Computed values

r2SCAN+rVV10 with HSE06 band edges predicts that F-43m BP(110) on R3m RbIO3(11-20) has a valence band discontinuity ΔEv (positive if higher in the film) of 0.0774 eV and a conduction band discontinuity ΔEc (positive if higher in the film) of -1.56 eV.

r2SCAN+rVV10 with HSE06 band edges gives I-42d CdSnP2 (110) covered by P-4m2 InGaP2 (112) [zincblende (110)], fit 3 (remark: not checked against measurements) a valence band discontinuity ΔEv (positive if higher in the film) of -0.05 eV and a conduction band discontinuity ΔEc (positive if higher in the film) of 0.53 eV.

r2SCAN+rVV10 with HSE06 band edges gives Pcca BiGaO3 (001) covered by R-3c NaNO3 (10-11) a valence band discontinuity ΔEv (positive if higher in the film) of -1.68 eV and a conduction band discontinuity ΔEc (positive if higher in the film) of 0.51 eV.

r2SCAN+rVV10 with HSE06 band edges gives Pnnm RuP2(010) on R-3c LaAlO3(11-20) a valence band discontinuity ΔEv (positive if higher in the film) of 1.72 eV and a conduction band discontinuity ΔEc (positive if higher in the film) of -2.48 eV.

r2SCAN+rVV10 with HSE06 band edges gives C2/m CuNbO3 (110) covered by F-43m InSb (100) a valence band discontinuity ΔEv (positive if higher in the film) of 1.95 eV and a conduction band discontinuity ΔEc (positive if higher in the film) of -0.207 eV.

r2SCAN+rVV10 with HSE06 band edges gives R-3m NaRhO2 (0001) covered by R-3c LaAlO3 (0001) a valence band discontinuity ΔEv (positive if higher in the film) of -2.16 eV and a conduction band discontinuity ΔEc (positive if higher in the film) of -0.160 eV.

r2SCAN+rVV10 with HSE06 band edges gives R-3m RbHoSe2 (10-14) covered by P6_3mc CdBr2 (0001) [4H polytype], fit 3 (remark: 4f levels left out) a valence band discontinuity ΔEv (positive if higher in the film) of -3.03 eV and a conduction band discontinuity ΔEc (positive if higher in the film) of -1.71 eV.

r2SCAN+rVV10 with HSE06 band edges predicts that I-42d AgInSe2 (110) covered by F-43m TiNiSn (110) has a valence band discontinuity ΔEv (positive if higher in the film) of 0.55 eV and a conduction band discontinuity ΔEc (positive if higher in the film) of 0.26 eV.

r2SCAN+rVV10 with HSE06 band edges gives R-3m B6P (01-12) covered by Pmc2_1 InGaN2 (100) [wurtzite (11-20)] a valence band discontinuity ΔEv (positive if higher in the film) of -0.50 eV and a conduction band discontinuity ΔEc (positive if higher in the film) of -2.11 eV.

r2SCAN+rVV10 with HSE06 band edges gives Fm-3m CaSe (100) covered by Amm2 BaTiO3 (100) a valence band discontinuity ΔEv (positive if higher in the film) of -2.45 eV and a conduction band discontinuity ΔEc (positive if higher in the film) of -1.78 eV.

r2SCAN+rVV10 with HSE06 band edges gives C2/m Ga2O3 (100) covered by R-3m SrNiF6 (11-20) a valence band discontinuity ΔEv (positive if higher in the film) of -2.34 eV and a conduction band discontinuity ΔEc (positive if higher in the film) of -2.67 eV.

r2SCAN+rVV10 with HSE06 band edges predicts that F-43m SiC(110) on Fd-3m La2Hf2O7(110) has a valence band discontinuity ΔEv (positive if higher in the film) of 1.35 eV and a conduction band discontinuity ΔEc (positive if higher in the film) of -2.33 eV.

r2SCAN+rVV10 with HSE06 band edges predicts that F-43m ScNiBi (100) covered by I-4 ZnGa2Te4 (100) has a valence band discontinuity ΔEv (positive if higher in the film) of -0.647 eV and a conduction band discontinuity ΔEc (positive if higher in the film) of 0.687 eV.

r2SCAN+rVV10 with HSE06 band edges predicts that I41/amd TiO2(101) on C2/c LaNbO4(010) has a valence band discontinuity ΔEv (positive if higher in the film) of 0.36 eV and a conduction band discontinuity ΔEc (positive if higher in the film) of -1.31 eV.

r2SCAN+rVV10 with HSE06 band edges predicts that R-3c Ga2O3(0001) on P63/mmc MoS2(0001) has a valence band discontinuity ΔEv (positive if higher in the film) of -1.21 eV and a conduction band discontinuity ΔEc (positive if higher in the film) of 1.98 eV.

r2SCAN+rVV10 with HSE06 band edges predicts that C2/m Ga2O3 (100) covered by F-43m BeTe (110) has a valence band discontinuity ΔEv (positive if higher in the film) of 3.55 eV and a conduction band discontinuity ΔEc (positive if higher in the film) of 1.76 eV.

r2SCAN+rVV10 with HSE06 band edges gives P6_3mc GaN (11-20) covered by Pbca HfO2 (011) a valence band discontinuity ΔEv (positive if higher in the film) of -1.68 eV and a conduction band discontinuity ΔEc (positive if higher in the film) of 1.13 eV. Experimentally, the interface of GaN with HfO2 has a valence band offset of 0.3 eV (in size) and a conduction band offset of 2.5 eV (HfO2's edge is the higher, plasma oxidation of Hf, XPS).

r2SCAN+rVV10 with HSE06 band edges predicts that Pm-3m Mg3NF3 (100) covered by P6_3/mmc LiO (10-12) has a valence band discontinuity ΔEv (positive if higher in the film) of -0.39 eV and a conduction band discontinuity ΔEc (positive if higher in the film) of -1.51 eV.

r2SCAN+rVV10 with HSE06 band edges gives P63/mmc WSe2(0001) on R-3c TeO3(0001) a valence band discontinuity ΔEv (positive if higher in the film) of 3.28 eV and a conduction band discontinuity ΔEc (positive if higher in the film) of 1.55 eV.

r2SCAN+rVV10 with HSE06 band edges predicts that Cmme Pb2OClF (010) covered by I-4 ZnIn2Se4 (100) has a valence band discontinuity ΔEv (positive if higher in the film) of 0.904 eV and a conduction band discontinuity ΔEc (positive if higher in the film) of -0.616 eV.

HSE06 predicts that P-4m2 CdZnTe2(100) [zincblende (110)] on P-4m2 HgCdTe2(100) [zincblende (110)], fit 3 (remark: not checked against measurements) has a valence band discontinuity ΔEv (positive if higher in the film) of -0.13 eV and a conduction band discontinuity ΔEc (positive if higher in the film) of 0.95 eV.

r2SCAN+rVV10 with HSE06 band edges predicts that P4_2/mnm TiO2 (110) covered by P-3m1 AgScSe2 (0001), fit 2 has a valence band discontinuity ΔEv (positive if higher in the film) of 2.82 eV and a conduction band discontinuity ΔEc (positive if higher in the film) of 0.800 eV.

r2SCAN+rVV10 with HSE06 band edges gives P4_2/mnm TiO2 (100) covered by Pna2_1 BeSiN2 (100) a valence band discontinuity ΔEv (positive if higher in the film) of 0.36 eV and a conduction band discontinuity ΔEc (positive if higher in the film) of 3.49 eV.

r2SCAN+rVV10 with HSE06 band edges predicts that R-3m GeSb2Te4 (0001) covered by P-3m1 MgCl2 (0001), fit 2 has a valence band discontinuity ΔEv (positive if higher in the film) of -4.39 eV and a conduction band discontinuity ΔEc (positive if higher in the film) of 2.38 eV.